formula; symmetry; case; theory; result
Hf2CaBaO6; Fm-3m; -; HSE06; calculated band-gap energy 5.2 eV
CuPtLa3; P-1; -; r²SCAN; "Drude plasma energy ħΩ_p 2.09 eV; root-mean-square Fermi velocity 2.57 ×10⁵ m/s; product of resistivity and mean free path 31.0 ×10⁻¹⁶ Ω m²; minimum plasma frequency 1.68 eV; plasma frequency along the direction where it is highest 2.38 eV; product of resistivity and electron mean free path along the most favourable axis 24.9 ×10⁻¹⁶ Ω m²"
HgTe; P42/mnm; +1.5% biaxial strain in the (001) plane, other dimensions held; Stillinger-Weber (force field); minimum optical phonon frequency ω_min at the Γ point (imaginary modes negative) 19.26 1/cm
ZnBe2S3; Fdd2; F on S's site, site 16b at 0.02 0.42 0.62, in the growth that favours it most; r²SCAN with HSE06 band edges; formation energy (EF = Eg/2) 1.72 eV
Ga2Pu(0001) slab; P6/mmm; outermost layer Pu, subsurface 2 Ga; r²SCAN; E_vac − EF 2.6 eV
ordered Sb2Se1.5S1.5; Pmc21; F substitutional on Se, Wyckoff site 2a, (x, y, z) = (0, 0.05, 0.69), atomic chemical potentials minimizing the defect formation energy; r²SCAN+rVV10 with HSE06 band edges; "defect formation energy ΔHD,q (q = +1, EF = EV) -0.34 eV; defect formation energy ΔHD,q (q = -1, EF = EV) 2.21 eV"
Ga3PdMg4; Pmm2; -; r²SCAN; "number of 4d electrons per palladium atom in filled states 9.5; centre of gravity of the occupied Pd 4d states with respect to the Fermi energy -3.35 eV; number of 4s electrons per gallium atom in filled states 1.4; centre of gravity of the occupied Ga 4s states with respect to the Fermi energy -6.36 eV; number of 4p electrons per gallium atom in filled states 2.9; centre of gravity of the occupied Ga 4p states with respect to the Fermi energy -3.06 eV"
HgS2O7; P21/c; -; r²SCAN; B0 22 GPa